Computed values

| Formula | Space group | Theory | Remark | Result |
|---|---|---|---|---|
| KMn₂SbTe | #107 | r2SCAN+rVV10 | - | total spin moment 0.00 μB per formula unit |
| NiO₄W | #13 | r2SCAN+U | - | net moment per formula unit 0.00 μB |
| Sc3Ru3BP2 | P-62m | r²SCAN | - | total magnetic moment 0.00 μB per formula unit |
| Fe₂Mg₄Rh₈TaZr | #139 | OFR2 | another spin order may be lower | magnetic moment 8.86 μB per formula unit |
| C₂CrGaMnNb | #187 | PBEsol | - | magnetic moment 0.00 μB/formula unit |
| W3Ni | P21/m | r²SCAN | - | magnetic moment per formula unit 0.00 μB |
| Pd₂SiZn | #11 | r²SCAN | - | net moment per formula unit 0.00 μB |
| SrSb | P-6m2 | r²SCAN | - | total magnetic moment 0.00 μB/formula unit |
| Na2AuCoO4 | Pm | vdW-DF-C09 | - | magnetic moment 0.00 μB per formula unit |
| AuNi₄ | #166 | r²SCAN | another spin order may be lower | magnetic moment 2.98 μB/formula unit |
| LiDyPCl | R3m | WC | another spin order may be lower | total magnetic moment per formula unit 5.00 Bohr magnetons |
| CeNaS₂ | #166 | r²SCAN | - | magnetic moment 1.0 μB/formula unit |
| O₆SbSr₂Tl | #14 | r²SCAN | - | total spin moment 0.00 μB per formula unit |
| HfSb2Se5 | P-3m1 | r2SCAN+D4 | - | magnetic moment per formula unit 0.00 μB |
| SnCu3O4 | Pc | HSE06 | another spin order may be lower | magnetic moment per formula unit 1.04 μB |
| Ag₃Cl₆Y | #148 | r2SCAN+rVV10 | - | total spin moment 0.00 μB per formula unit |